First-principles data

With r2SCAN+rVV10, we obtain for Ba2Pt4BiSb3 (space group P-4m2) an absolute value of the nuclear quadrupole coupling constant of bismuth of 466 MHz and a Bi NQR frequency ν_NQR (highest line) of 77.6 MHz.

Calculations on Mn2Ir5GeB2 (space group P4/mbm) with r2SCAN yield an absolute value of the nuclear quadrupole coupling constant of germanium of 41.4 MHz, a Ge NQR frequency ν_NQR (highest line) of 6.90 MHz, a boron electric field gradient (Vzz) of 0.28 ×10²¹ V/m² and an absolute value of the nuclear quadrupole coupling constant of boron of 0.278 MHz.